According to DFT-r2SCAN, the zinc beryllium oxide ZnBe4O5 in No. 4 has a cell volume of 153.4 Å³, a number of formula units Z of 2 and a volume per atom of 7.670 Å³.
According to DFT-r2SCAN, Li2CuGa intermetallic in No. 129 has a unit-cell volume (Z = 2) of 110.0 Å³.
At the DFT-r2SCAN level, the strontium yttrium copper selenide SrYCuSe3 in No. 63 shows a unit cell volume of 588.0 Å³ and a number of formula units Z of 4.
According to DFT-r2SCAN, orthorhombic CaTiO3 has a unit cell volume (Z = 4) of 222.6 Å³.